First-principles data

formula; symmetry; functional; result
BCsNaP2Rb; C2/m; DFT-HSE06; "computed Eg^dir 2.65 eV; computed band gap with SOC 2.44 eV"
B6O11Sr2; P2/c; DFT-HSE06; computed Eg^dir 6.92 eV